crystal  space group  theory  σ_abs/V for a small spherical nanoparticle in water at λ = 400–700 nm [μm²/μm³]  σ_abs/V for a small spherical nanoparticle in water at λ = 700–1350 nm [μm²/μm³]
Ag8AuIn2  C2/m, No. 12  r²SCAN  20  1.8
Sc2PdGa  P4/mmm, No. 123  r²SCAN  20  8.4
Nb6O13  C2/m, No. 12  r²SCAN  12  7.7
Ti6IrZn5  Cmmm  r²SCAN  16  3.8